compound & space group & method & conventional cell volume (10 atoms) [Å³] & volume per atom [Å³] \\
\hline
LiBa3N & P63/mmc & r2SCAN+rVV10 & 400.4 & 40.04 \\